Y2TiS5 (space group Pnma) by r2SCAN => electron mass parallel to the b-axis 2.9 mₑ, electron m* (∥ a) 5.5 mₑ, electron effective mass along the c axis 8.2 mₑ
triclinic C₁₈H₁₉NO (space group P-1) by r2SCAN+rVV10 => effective mass of electrons at an angle of 7° to the crystallographic a axis 1.4 mₑ, effective mass of electrons (14° from the normal to the a–c plane) 3.7 mₑ, m_e* at 8° from the ab-plane normal 9.0 mₑ
monoclinic C₇H₆Cl₄N₂O₂ (space group Cc) by r2SCAN+rVV10 => electron m* (∥ a) 2.2 mₑ, electron effective mass along the c axis 7.6 mₑ
monoclinic In₂O₇P₂ (space group P2₁/c) by r2SCAN => conduction-band effective mass along the [101] axis 1.1 mₑ, m_e* at 9° from [10−1] 1.1 mₑ, electron mass parallel to the b-axis 1.6 mₑ
SrEuBr4 (space group P2/m) by r2SCAN+rVV10 => electron mass parallel to the b-axis 0.40 mₑ, electron eff. mass (5° off the (100) normal) 0.62 mₑ, electron m* at 5° relative to the c axis 0.83 mₑ
orthorhombic AgPuRbSe₃ (space group Cmcm) by r2SCAN+rVV10 => electron m* (∥ a) 3.8 mₑ, electron effective mass along the c axis 12 mₑ
trigonal Br₉Ge₂HgRb₃ (space group P-3m1) by r2SCAN+rVV10 => in-plane (ab) electron effective mass 0.24 mₑ, electron effective mass along the c axis 0.12 mₑ
rhombohedral BCoO₃ (space group R-3c) by r2SCAN+U => in-plane (ab) electron effective mass 1.8 mₑ, electron effective mass along the c axis 1.8 mₑ
CsRbPb2F6 (space group Amm2) by r2SCAN => electron effective mass along the c axis 0.47 mₑ, electron mass parallel to the b-axis 0.67 mₑ, electron m* (∥ a) 1.2 mₑ
KMgPuBr6 (space group P-31c) by r2SCAN+rVV10 => in-plane (ab) electron effective mass 32 mₑ
CaCTeO5 (space group Pbca) by r2SCAN => electron m* (∥ a) 1.1 mₑ, electron effective mass along the c axis 2.6 mₑ, electron mass parallel to the b-axis 3.3 mₑ
orthorhombic Rb₂Te₂Zn (space group Ibam) by r2SCAN+rVV10 => electron effective mass along the c axis 0.84 mₑ, electron mass parallel to the b-axis 0.98 mₑ, electron m* (∥ a) 1.3 mₑ